Calculated properties

perturbation theory (r2SCAN) run on Sc2O3 (space group R-3c) finished: ε_inf specified in the AMSET settings = 4.4
perturbation theory (r2SCAN) run on MgHgZn2Se4 (space group I-42m) finished: ε_inf specified in the AMSET settings = 6.5
perturbation theory (r2SCAN) run on In2TeSe4 (space group I4/m) finished: ε_inf specified in the AMSET settings = 9.1
perturbation theory (r2SCAN) run on Pb3SnTe4 (space group R-3m), temperature: 600, bands: hse06, carriers: holes, doping: 19 finished: ε_inf specified in the AMSET settings = 27.7
perturbation theory (r2SCAN) run on B3 BeTe, temperature: 600, bands: hse06, carriers: electrons, doping: 19 finished: ε_inf specified in the AMSET settings = 6.9
perturbation theory (r2SCAN) run on PtSr₄As₂ (space group I4̄2d), temperature: 600, bands: hse06, carriers: electrons, doping: 19 finished: ε_inf specified in the AMSET settings = 10.0
perturbation theory (r2SCAN) run on Cd₄MgSe₅ (space group I4̄) finished: ε_inf specified in the AMSET settings = 5.9
perturbation theory (r2SCAN) run on Ga₇InAs₈ (space group F4̄3m) finished: ε_inf specified in the AMSET settings = 12.0
perturbation theory (r2SCAN) run on CdMgS₂ (space group P4̄m2) finished: ε_inf specified in the AMSET settings = 4.5